1. orthorhombic HfO$_2$ (Pbcn), temperature: 300, grain: 20: DFT-HSE06 lattice thermal conductivity along the c axis at 300 K (BTE, HSE06) 16.30 W m-1 K-1; vs experiment: HfO2 (phase not stated): thermal conductivity 1.14 W/(m K) (298 to 698 K)
2. monoclinic Cu$_2$MgGeO$_4$ (P2/m), temperature: 300: DFT-HSE06 lattice thermal conductivity along the c axis at 300 K (BTE, HSE06) 39.13 W m-1 K-1